Simulation summary

According to DFT-PBEsol, ZrHf4N5 (space group I4/m) has a cell volume of 228.3 Å³ and a number of formula units Z of 2.
At the EAM (force field) level, TiPtAl2 (space group Pmc21) shows a volume of the conventional unit cell (Z = 2) of 129.5 Å³.